Computed values

MACE-MPA-0 (machine-learned potential) gives MgHg3S2O2 in P3m1 a cell volume V of 166.3 Å³ and a number of formula units Z of 1. PET-MAD-S 1.6 (machine-learned potential) predicts that InGa3N3As in P3m1 has a cell volume V of 118.9 Å³, a number of formula units Z of 1 and a volume per atom of 14.86 Å³. MACE-MPA-0 (machine-learned potential) gives ZrSi3O8 in Cmmm a cell volume (24 atoms) of 221.6 Å³. MACE-MPA-0 (machine-learned potential) predicts that Ca2LaInO in P4/mmm has a conventional cell volume of 122.3 Å³ and a number of formula units Z of 1. DFT (PBE) predicts that CsZnAs in P63/mmc has a conventional cell volume of 190.9 Å³ and a number of atoms in the cell of 6. DFT (r2SCAN) gives Ba2AmTiO6 in Fm-3m a conventional cell volume (Z = 4) of 587.6 Å³ and a volume per atom of 14.69 Å³. DFT (LDA) gives Ga2SeS in P-6m2 a unit-cell volume of 175.1 Å³ and a number of atoms in the cell of 8. rev-vdW-DF2 predicts that Pt2Se3 in R-3m has a unit-cell volume (hexagonal axes) of 606.2 Å³ and a number of formula units Z of 6. DFT (PBEsol) gives MgGa2 in Imma a unit cell volume (Z = 4) of 219.8 Å³. PET-OMat-S (machine-learned potential) gives CaH2 in P42/mnm a unit cell volume (6 atoms) of 95.06 Å³ and a volume per atom of 15.84 Å³. DFT (LDA) gives Zr3Rh2PdAl2In in Amm2 a cell volume V of 307.7 Å³, a number of atoms in the cell of 18 and a volume per atom of 17.09 Å³. DFT (r2SCAN) predicts that Fe4C in Cmmm has a unit cell volume of 106.2 Å³, a number of formula units Z of 2 and a volume per atom of 10.62 Å³. HSE12 gives BaCu2O3 in Cmmm a cell volume (Z = 2) of 178.6 Å³. DFT (LDA) predicts that HfZr in P-6m2 has a volume of the unit cell (2 atoms) of 42.62 Å³. DFT (PBE) predicts that Na3Ca3NiAs4 in P63mc has a unit-cell volume of 535.9 Å³, a number of atoms in the cell of 22 and a volume per atom of 24.36 Å³. DFT (r2SCAN) gives Li4RhPdTl2 in P-4m2 a cell volume of 130.0 Å³, a number of atoms in the cell of 8 and a volume per atom of 16.25 Å³.